First-principles data

r2SCAN run on FeVZr (space group Amm2) finished: E_f = -0.1 eV/atom
r²SCAN+U run on Co6OF11 (space group Amm2) finished: density of states effective mass for electrons = 11 m_e, effective conduction band density of states (300 K) = 8.8e+20 cm^-3, energy separation to the next conduction band of the same spin = 0.18 eV, spin splitting between the conduction band edges = 2.11 eV, mh = 20 m_e, effective hole mass for density of states calculations = 14 m_e
r2SCAN run on Li7Rh (space group Fm-3m), [001]–[110] shear strain: +2.25% finished: calculated band gap = 0.0 eV
PBEsol run on AlInPSb (space group P-4m2) (remark: without LO-TO splitting) finished: top zone-centre optical mode = 371 cm⁻¹
PBEsol run on tetragonal MoSi2 finished: E_f = -0.6 eV/atom [experiment: formation enthalpy = -134 kJ/mol (298 K)]
r²SCAN+rVV10 run on fluorite-type NiSi2 (111)/cubic BP (111)A junction, fit 3 (remark: this method failed a lab check: work of separation) finished: interfacial work of separation = 2.78 J m-2
PBEsol run on Cu2Ag5 (space group C2/m) finished: cell length c = 15.74 angstrom, D_calc = 10.36 g/cm3, mean NN distance = 2.672 angstrom, average distance from Cu to its 12 nearest neighbors = 2.690 angstrom
r2SCAN run on Cu4ZrSc3 (space group P4/mmm) finished: ħω_p (intraband, unscreened) = 4.50 eV, lowest of the three principal unscreened plasma energies = 3.94 eV, energy of the lowest plasmon mode = 13.22 eV, localized surface plasmon resonance quality factor −ε1/ε2 at 633 nm = 0.29, total solar absorptance of an opaque surface = 41 %, daylight transmission at 10 nm thickness = 46 %